DFT results

Crystal  Theory  Remark  Thermopower at 300 K [μV/K]
a-W-Si-Zr-Ti (17 at.% Si, 13 at.% Zr and 9 at.% Ti, balance W)  r²SCAN  a learned potential made the glass; not converged  -2.0
a-W5IrB4  r²SCAN  a learned potential made the glass; not converged  2.4
a-Ni-Ta-B-P (31 at.% Ta, 18 at.% B and 7 at.% P, balance Ni)  r²SCAN  a learned potential made the glass; not converged  0.5
a-Zr-Cu-Al-Ni (30 at.% Cu, 10 at.% Al and 5 at.% Ni, balance Zr)  r²SCAN  a learned potential made the glass; not converged  2.3
amorphous Zr62Ti38  r²SCAN  a learned potential made the glass; some cells are partly ordered; not converged  2.3
a-Zr5TaN4  r²SCAN  a learned potential made the glass; some cells are partly ordered; not converged  0.8
a-Mo-B-N-W (40 at.% B, 10 at.% N and 6 at.% W, balance Mo)  r²SCAN  a learned potential made the glass; not converged  -2.6